Calculated properties

Formula  Space group  Case  Method  Result
WMnSrBaO6(100) surface  F-43m, cubic  terminated by MnWO4 over O, from the bulk band edges  hybrid DFT (HSE06)  VBM depth below vacuum 5.7 eV
Ga3PAs2  P3m1, trigonal  +1% uniaxial strain along [0001]  GFN1-xTB (tight binding)  strain-induced change in total energy 0.754 meV atom⁻¹; stress along the uniaxial loading direction (positive for tension) 1.024 GPa